DFT results

| compound | space group | case | theory | remark | result |
|---|---|---|---|---|---|
| C2H6KN4O4P | Fdd2 | hole transport | HSE06 with spin–orbit coupling | The holes are so heavy that they may hop rather than move in bands, which the calculation assumes | thermopower at 300 K for a doping level of 1e+18 cm⁻³ 783 μV K⁻¹; thermopower at 300 K for a doping level of 1e+19 cm⁻³ 584 μV K⁻¹; thermopower at 300 K for a doping level of 1e+20 cm⁻³ 386 μV K⁻¹; thermopower at 300 K for a doping level of 1e+21 cm⁻³ 187 μV K⁻¹ |
| Ba4Pd3Pt | Pmm2 | - | DFT (r2SCAN) | - | lightness in the CIE L*a*b* color space 71; color coordinate a* -1; yellowness (b*) 3; chroma C* 3 |
| BiMnSe3 | P21/m | - | r²SCAN+rVV10 | - | magnitude of the Mn spin magnetic moment with spin-orbit coupling 3.92 Bohr magnetons; total spin moment (SOC included) 3.98 μB per formula unit |
| L12 Ni3Pt | - | dilute solid solution of tin | DFT (r2SCAN) | it replaces Pt | solution enthalpy at the solid solubility limit 0.59 eV; volume change of the host lattice 4.1 Å³ per solute atom |
| FeAsP | Pmn21 | - | DFT (r2SCAN) | without LO-TO splitting | highest optical phonon frequency at Γ 445 cm^-1 |
| TiNbO4 | C2/m | - | r²SCAN+U | - | C46 6.4 GPa |
| ZrSe3/In2Se3-tet bilayer | - | - | HSE06 with r²SCAN's spin-orbit shift | - | computed band gap of In2Se3-tet 1.50 eV; computed band gap of ZrSe3 1.22 eV |
| NaGaSn2Cl6 | R3 | - | r²SCAN+rVV10 | - | energy above the convex hull 107 meV atom⁻¹; cohesion energy 3.17 eV per atom; ρ_calc 3.19 g/cm³; SOC-corrected formation energy -1.266 eV per atom |